DFT results

PET-OMat-S (machine-learned potential) run on LaY4 in #87 finished: formation energy = 0.0 eV/atom
hybrid DFT (HSE06) run on NaSmGeO4 in #62 (remark: 4f levels left out) finished: calculated E_g (direct) = 5.51 eV, calculated SOC-corrected band gap = 5.35 eV
r²SCAN+rVV10 run on Cs3AuS in #62 finished: V_zz(S) = 0.89 ×10²¹ V/m², (V_xx − V_yy)/V_zz at the S site = 0.27, absolute value of eQV_zz/h at the sulfur nucleus = 1.50 MHz, frequency of the uppermost S NQR line = 0.758 MHz
HSE06+D3 run on CuIn3Sb2Te2 in #115 finished: formation energy = -0.2 eV/atom
DFT (r2SCAN) run on rhodium(III) fluoride (RhF3) in #167, at 300 K finished: 50% thermal conductivity accumulation frequency = 82 1/cm, 90% thermal conductivity accumulation frequency = 160 1/cm
DFT (r2SCAN) run on Sr2Ir4Ga3Ge in #115 finished: bulk elastic modulus = 124 GPa
DFT (r2SCAN) run on Pd5SnTe in #123 finished: V_zz(Sn) = -3.20 ×10²¹ V/m², (V_xx − V_yy)/V_zz at the Sn site = 0.00, V_zz(Te) = 10.1 ×10²¹ V/m², (V_xx − V_yy)/V_zz at the Te site = 0.00
DFT (r2SCAN) run on Ni3IrCu2 in #70 finished: V_zz(Cu) = -0.44 ×10²¹ V/m², absolute value of eQV_zz/h at the copper nucleus = 2.35 MHz, frequency of the uppermost Cu NQR line = 1.17 MHz
r²SCAN with HSE06 band edges run on LiCl·H2O in #63, vacant O site, in the growth that favours it most (remark: further charges may be stable) finished: formation energy ΔE_f with the Fermi level at the center of the bandgap = 1.82 eV
DFT (PBEsol) run on Mg4SSe2Te in #160 finished: elastic constant C13 = 31.14 GPa, elastic constant C33 = 76.59 GPa, elastic constant C44 = 11.53 GPa, ν (Hill average) = 0.358, polycrystalline longitudinal sound velocity = 4.496 km/s, aggregate shear-wave velocity V_S = 2.115 km/s
PET-OMat-S (machine-learned potential) run on Pb3SSeTe in #156 (remark: doubtful: it relaxed to a cell whose proportions differ from the given one's by over 8%; without LO-TO splitting) finished: highest-frequency Γ mode without LO–TO splitting = 193 1/cm
PET-OMAD-S (machine-learned potential) run on Pb4Sn2S3Te3 in #156 finished: formation energy = -0.4 eV/atom
r²SCAN+rVV10 run on laitakarite (Bi4Se2S) finished: imaginary dielectric function ε_2 (interband only) at 3 eV = 27, imaginary dielectric function ε_2 (interband only) at 5 eV = 4.9
hybrid DFT (HSE06) run on C24H22O12P4Rb2 in #2 finished: calculated bandgap = 3.9 eV
r²SCAN with spin–orbit coupling run on ZnSn2F6 in #14, positive charge carriers (holes) finished: (PF/τ)_max (300 K) = 17 ×10¹⁰ W/(m K² s), (PF/τ)_max (600 K) = 24 ×10¹⁰ W/(m K² s), (PF/τ)_max (900 K) = 25 ×10¹⁰ W/(m K² s)
SevenNet-l3i5 (machine-learned potential) run on LaY2Al9 in #166 finished: lowest zone-center optical phonon frequency (negative if imaginary) = 59.49 1/cm
DFT (PBEsol) run on TaTiNi2Ge4 in #99, at 10 GPa (remark: without LO-TO splitting) finished: highest-frequency Γ mode without LO–TO splitting = 311 1/cm
r²SCAN+U run on LuCo(CO3)2 in #148 finished: formation energy = -2.0 eV/atom
DFT (r2SCAN) run on SrMg2Au4 in I4/mmm finished: V_zz(Sr) = 1.25 ×10²¹ V/m², (V_xx − V_yy)/V_zz at the Sr site = 0.00, absolute value of eQV_zz/h at the strontium nucleus = 9.21 MHz, frequency of the uppermost Sr NQR line = 1.53 MHz, V_zz(Mg) = -0.35 ×10²¹ V/m², (V_xx − V_yy)/V_zz at the Mg site = 0.00
DFT (r2SCAN) run on SnPbTe2 in #164, 3 + 3 superlattice finished: calculated bandgap = 0.0 eV
N12 run on Cs2SnCl4Br2(100) slab in #139, 3.8 Å film finished: surface ionisation energy = 6.5 eV
r²SCAN+rVV10 run on AgCu2AsTe4 in I-42m finished: Re(ε) at 633 nm = 11, imaginary relative permittivity (2nk) at 633 nm = 14
optB86b-vdW run on diplatinum silicide (Pt2Si) in #139, Cd on the Si site, 1 in 8 (remark: doubtful: the cell's symmetry or starting geometry may have kept it from a lower structure) finished: electronic DOS in a window of about ±0.4 eV centered on the Fermi energy = 0.371 states/eV per atom
DFT (r2SCAN) run on Ti2Pt2AlSb in P-4m2, (201) surface (remark: may be polar) finished: surface formation energy = 1.8 J/m^2